Simulation summary

compound; symmetry; system; observed; method; result
marcasite RuP2; -; -; -; DFT-r2SCAN; "constant-volume heat capacity (Cv, 50 K) 4.5 J/(mol K); constant-volume heat capacity (Cv, 100 K) 22.2 J/(mol K); constant-volume heat capacity (Cv, 200 K) 50.1 J/(mol K); constant-volume heat capacity (Cv, 298 K) 61.8 J/(mol K); constant-volume heat capacity (Cv, 600 K) 71.1 J/(mol K); constant-volume heat capacity (Cv, 1000 K) 73.5 J/(mol K)"
ErP; Fm-3m; -; density = 7.472 g/cm³ (X-ray); DFT-r2SCAN; "E_above_hull 0.0 meV/atom; density of states at the Fermi energy 0.08 per eV per atom; γ_bare 0.38 mJ/(mol K²); density ρ 7.48 g/cm³"
CaMgF4; C2/c; -; -; DFT-r2SCAN; "constant-volume heat capacity (Cv, 50 K) 14.4 J/(mol K); constant-volume heat capacity (Cv, 100 K) 52.8 J/(mol K); constant-volume heat capacity (Cv, 200 K) 105.0 J/(mol K); constant-volume heat capacity (Cv, 298 K) 125.4 J/(mol K); constant-volume heat capacity (Cv, 600 K) 142.8 J/(mol K); constant-volume heat capacity (Cv, 1000 K) 147.0 J/(mol K)"
Sc2Mg2Rh; I4/mmm; -; -; DFT-r2SCAN; "E_above_hull 4 meV/atom; energy of cohesion 3.83 eV/atom; density of states at the Fermi energy 0.54 per eV per atom; γ_bare 6.40 mJ/(mol K²); density ρ 3.90 g/cm³"
BaMgO2; P3121; -; -; DFT-r2SCAN; "phonon entropy at 50 K 9.6 J/(mol K); phonon entropy at 100 K 29.6 J/(mol K); phonon entropy at 200 K 67.2 J/(mol K); phonon entropy at 298 K 97.6 J/(mol K); phonon entropy at 600 K 159.6 J/(mol K); phonon entropy at 1000 K 209.2 J/(mol K)"
VRuIrGa; F-43m; pressure: 4.5 GPa; -; PBEsol+DMFT; γel 18.968 mJ/(mol K²)
Fe5Co24; I-43m; -; -; r²SCAN, quasi-harmonic to first order, at constant pressure, with the electrons' part, if any; heat capacity at constant pressure at 300 K (r2SCAN) 699 J/(mol K)
Sr2Mg2Sb3; C2/m; -; -; r²SCAN+rVV10; "constant-volume heat capacity (Cv, 50 K) 72.8 J/(mol K); constant-volume heat capacity (Cv, 100 K) 127.4 J/(mol K); constant-volume heat capacity (Cv, 200 K) 158.9 J/(mol K); constant-volume heat capacity (Cv, 298 K) 167.3 J/(mol K); constant-volume heat capacity (Cv, 600 K) 172.9 J/(mol K); constant-volume heat capacity (Cv, 1000 K) 173.6 J/(mol K)"
ordered ScP0.5As0.5; R-3m; -; -; PET-OMAD-S (machine-learned potential); "lowest optical phonon frequency at Γ (imaginary shown as negative) 196.1 cm⁻¹; direction-averaged CLTE at 300 K 9.273 ×10⁻⁶ K⁻¹; linear thermal expansion coefficient perpendicular to the c axis at 300 K 10.25 ×10⁻⁶ K⁻¹; CTE ∥ c at 300 K 7.318 ×10⁻⁶ K⁻¹; heat-capacity-weighted average of the mode Grüneisen parameters at 300 K 1.256; isobaric heat capacity Cp at T = 300 K 45.84 J/(mol K)"
AlRuNi2C; P4/mmm; -; -; PBEsol+DMFT; γel 6.580 mJ/(mol K²)
La6Ce3N10; C2/m; -; -; r²SCAN, harmonic; "r2SCAN ratio of the top to the bottom of the first phonon gap (1 if gapless) 1.03; phonon zero-point energy computed with the r2SCAN functional 41.3 meV/atom; entropy of lattice vibrations at 298 K at the r2SCAN level 560 J/(mol K)"
Cr3WTi2C6; C2/m; -4.5% [010] uniaxial strain, lateral dimensions fixed; -; PBEsol+DMFT; γel 32.38 mJ/(mol K²)